We ran PET-OMATPES, in a cluster expansion on structures that the potential relaxed and DFT didn't on FePd2Au (P4/mmm) (pair: Au Pd) and found that its disordering temperature T_dis (MLIP-CE) is 380 K, its complete disordering temperature (MLIP-based cluster expansion) is 400 K, its antisite concentration at 1000 K from a cluster expansion fitted to a machine-learned potential is 66.4 % and its E_ord (MLIP-CE) is 19 meV per atom.
We ran r2SCAN on TiIr₂(013) surface (Immm) and found that its work function Φ is 4.9 eV.
We ran PBEsol on Cu₂SiS₂Te (Imm2) (12 GPa) and found that its minimum optical phonon frequency ω_min at the Γ point (imaginary modes negative) is 47.81 cm⁻¹.
We ran r2SCAN on amorphous Si₀.₆₃B₀.₂₃Al₀.₁₄O₁.₈₁₅ (remark: a learned potential made the glass) and found that its total dielectric constant (electronic + ionic) is 4.19.